Simulation summary

GaAs:Be ([Be] = 10^19.15 cm⁻³, growth temperature 1000 °C, anion share 0.3) / VASP (PBEsol with hybrid band edges) (remark: in holes, at the solubility limit) / log10 of the doping limit per cm³: 20.03
zinc-blende ZnO, -2% [001] uniaxial strain / PBEsol / density: 5.750 g/cm³ / mean distance to the nearest neighbour: 1.969 Å / shortest distance from Zn to its first shell of neighbours: 1.969 Å / longest distance from Zn to its first shell of neighbours: 1.969 Å / mean transverse strain: 0.885 % [measured: unstrained ZnO (hexagonal, P63mc): density = 5606 kg/m³ (293 K)]
Y₂Ru₃Ga in R3̄m / r2SCAN / formation energy: -0.46 eV per atom
KNiTe in P4/nmm / r2SCAN+rVV10 (remark: the magnetic order is undecided) / largest atomic moment: 0.90 μB / magnetisation: 0.15 T / lead of parallel spins over the best other order: 2 meV per magnetic atom